First-principles data

| Formula | Space group | Theory | Cell volume (16 atoms) [Å³] |
|---|---|---|---|
| tetragonal SeTeZn2 | I-42d | DFT (r2SCAN) | 408.3 |